Simulation summary

Crystal	Space group	System	Functional	Result
ordered ZnTe0.2Se0.8	I-4m2, No. 119	-	r²SCAN	formation energy per atom -0.78 eV per atom
ordered Sc0.5Al0.5N	R3m, No. 160	under biaxial strain of +3% in the (0001) plane, other dimensions fixed	BEEF-vdW	lowest ω_opt(Γ) (< 0 if imaginary) 182.1 cm-1